Simulation summary

According to r2SCAN+rVV10, Tl3Re2OCl10 [I4/mmm] has a cell volume (32 atoms) of 833.0 Å³ and a volume per atom of 26.03 Å³.